GGA-PBEsol run on Be1 Cd1 Hg1 S3 [Imm2] finished: unit cell volume = 251.5 Å³, number of atoms in the cell = 12, volume per atom = 20.96 Å³
PET-OMat-S (machine-learned potential) run on Bi1 In1 Ni2 Ti2 [I-42d] finished: unit cell volume = 435.9 Å³, number of atoms in the cell = 24